Calculated properties

Task: estimate the PBE0 result for cubic Nb4ReOs3 intermetallic [Im-3m].
Answer: magnetic moment 0.00 μB per formula unit

Task: estimate the r2SCAN meta-GGA result for orthorhombic GdPaPt2 intermetallic [Amm2] (remark: the magnetic order is undecided).
Answer: total magnetic moment 0.00 μB/formula unit